HgCoC2O6 in R-3 was studied in r2SCAN+U, where its average QTAIM atomic volume of Hg equals 17.6 Å^3, its average QTAIM atomic volume of Co equals 9.2 Å^3, its average QTAIM atomic volume of C equals 3.0 Å^3 and its average QTAIM atomic volume of O equals 12.4 Å^3.

Ag4Ca3Sr in Pmm2 was studied in r2SCAN meta-GGA (remark: metallic, and in good metals electrons carry most of the heat), where its B/G equals 2.36, its longitudinal speed of sound equals 3.43 km s⁻¹, its transverse elastic wave velocity vt equals 1.78 km s⁻¹, its average sound speed v_avg equals 2.00 km s⁻¹, its θD equals 196 K and its glass limit of κ_lat equals 0.42 W/(m K).

Sr4N2Cl5 in Immm was studied in HSE06 hybrid DFT, where its highest N on-site moment magnitude within atom-centered spheres equals 0.18 Bohr magnetons.

a film of Ni2Ge(001) (Pnma) on Ca(100) (Fm-3m) was studied in r2SCAN+rVV10, where its ideal work of separation equals 2.72 J m-2, its shortest nearest-neighbor distance across the interface equals 2.73 Å and its work function of the film minus that of the substrate equals 2.05 eV.

Within r2SCAN meta-GGA, Sc4CuAg in F-43m is found to have an imaginary part of the dielectric constant due to interband transitions at 3 eV of 9.3 and an imaginary part of the dielectric constant due to interband transitions at 5 eV of 4.9.

Within r2SCAN+rVV10, AgI-IV is found to have a shear modulus of 6.4 GPa, a tensile modulus of 17.2 GPa, a Poisson's ratio σ of 0.34, a ρ of 6.27 g cm⁻³, a K of 17.1 GPa and a universal anisotropy factor AU of 1.4. When AgI (B4, P63mc) is measured, the bulk modulus is 24 GPa (295 K). When AgI (wurtzite, P63mc) is measured, the Poisson's ratio is 0.413 (298 K, Hill average of measured single-crystal constants, ultrasonic pulse). When AgI (β) is measured, the density is 5.67 g/cm³ (β form or βγ mixture at ordinary temperature). When AgI (β, P63mc) is measured, the shear modulus is 4.4 GPa and the Young's modulus is 12 GPa.

Within r2SCAN+rVV10, UInTl2S4 in P2/m is found to have a Vzz at the In nucleus of 5.27 ×10²¹ V/m², a (Vxx − Vyy)/Vzz at the In site of 0.53, an absolute value of eQV_zz/h at the indium nucleus of 98.3 MHz and a position of the highest-frequency peak in the indium NQR spectrum of 16.0 MHz.

Within r2SCAN+rVV10, SnBiAsS in Pmm2 is found to have a mean Bader effective charge QB of Sn of 0.89 e, a mean Bader effective charge QB of Bi of 0.77 e, a mean Bader effective charge QB of As of -0.68 e and a mean Bader effective charge QB of S of -0.98 e.

Within r2SCAN+rVV10, C40H24N2Ni2O10 in P-1 is found to have a magnetic moment of 0.00 Bohr magnetons per atom.

SrLiSb in Pnma was studied in r2SCAN with spin-orbit coupling, where its E_inv (r2SCAN, negative for inverted bands) equals 1.43 eV.

Within DFT (PBEsol), WSc5YO12 in P1 ((001) in-plane biaxial strain of +2%) is found to have a theoretical bandgap energy of 3.17 eV.

Within r2SCAN meta-GGA, MgNaPO4 in Pnma is found to have a shortest P–O bond length of 1.53 Å, a shortest Mg–O bond length of 2.03 Å and a shortest Na–O bond length of 2.31 Å.

ZnMgTe2 in I-42d was studied in r2SCAN+rVV10 and r2SCAN, where its position of the strongest Raman peak equals 74 1/cm, its strongest Raman peak area as % of total spectral area equals 55, its Raman scattering efficiency S of the strongest mode equals 82 ×10⁻⁹ per cm per sr, its total Raman scattering efficiency equals 150 ×10⁻⁹ per cm per sr and its average high-frequency dielectric constant ε∞ equals 6.21.

Within r2SCAN meta-GGA, LaMoB3 in P21/m is found to have an absolute value of eQV_zz/h at the molybdenum nucleus of 1.63 MHz and a position of the highest-frequency peak in the molybdenum NQR spectrum of 0.483 MHz.

a CaZn2P2(0001) (P-3m1)/MgO(100) (Fm-3m) junction was studied in r2SCAN+rVV10 with HSE06 band edges, where its VBM of the film relative to the substrate equals 2.47 eV and its CBM of the film relative to the substrate equals -2.73 eV.

Mo4Ta3 in R-3m was studied in HSE06 hybrid DFT, where its theoretical bandgap energy equals 0.00 eV.